Computed values

crystal  symmetry  method  result
MnFe3In2O9  Cmcm  r2SCAN+U+rVV10  unit-cell volume 682.2 Å³; number of formula units Z 4
LaVF7  Pmmn  r2SCAN+U+rVV10  unit-cell volume 211.1 Å³; number of formula units Z 2; volume per atom 11.73 Å³
YSc2S3  P-3m1  MS1  unit-cell volume (Z = 1) 114.2 Å³
SrCaAu2Zn2  P-3m1  DFT-HSE06  unit-cell volume 144.5 Å³; number of formula units Z 1
PbSnSeTe  P4/mmm  DFT-PBEsol  unit-cell volume (Z = 1) 120.3 Å³
MgCd2WN4  I-42m  DFT-PBEsol  unit-cell volume (Z = 2) 229.7 Å³; volume per atom 14.36 Å³
Y2GaAlN4  Cmmm  DFT-PBEsol  unit-cell volume 197.5 Å³; number of formula units Z 2
SrHg4Cd  P-6  DFT-r2SCAN  unit-cell volume 158.5 Å³; number of atoms in the cell 6
CsVCl6  F-43m  SCAN  unit-cell volume 1037 Å³; number of formula units Z 4
ZrNiAuAl  P-3m1  DFT (LDA)  unit-cell volume (Z = 2) 127.1 Å³
ScZr3N5  C2/m  DFT-r2SCAN  unit-cell volume 434.5 Å³; number of atoms in the cell 36
Co4Ni  Immm  DFT-r2SCAN  unit-cell volume (Z = 2) 107.2 Å³
NiGaO3  P63/mmc  DFT-PBEsol  unit-cell volume 98.55 Å³; number of formula units Z 2
dufrenoysite Pb2As2S5  -  DFT-r2SCAN  unit-cell volume 1790 Å³; number of formula units Z 8
Na2ZnMnO4  P-6m2  SevenNet-l3i5 (machine-learned potential)  unit-cell volume (8 atoms) 106.6 Å³; volume per atom 13.33 Å³
trigonal tellurium  -  MS2  unit-cell volume (3 atoms) 97.26 Å³; volume per atom 32.42 Å³
RhIr2Pt  Pmm2  DFT-r2SCAN  unit-cell volume (4 atoms) 57.32 Å³
ErCrCoSi2  P4/nmm  DFT-r2SCAN  unit-cell volume (Z = 2) 152.9 Å³
Ba2TbNbO6  I4/m  DFT-r2SCAN  unit-cell volume 304.2 Å³; number of atoms in the cell 20
ceria (CeO2)  Fm-3m  MACE-MPA-0 (machine-learned potential)  unit-cell volume (12 atoms) 162.9 Å³; volume per atom 13.58 Å³
SbAs3Se8  Cm  PET-MAD-S 1.6+D3(BJ) (machine-learned potential)  unit-cell volume (Z = 2) 629.0 Å³; volume per atom 26.21 Å³
ZnO  F-43m  WC  unit-cell volume (8 atoms) 94.05 Å³; volume per atom 11.76 Å³
Y3PtN  Cmcm  DFT-r2SCAN  unit-cell volume 415.2 Å³; number of atoms in the cell 20
RuWO5  I4mm  MACE-MPA-0 (machine-learned potential)  unit-cell volume (14 atoms) 247.3 Å³; volume per atom 17.67 Å³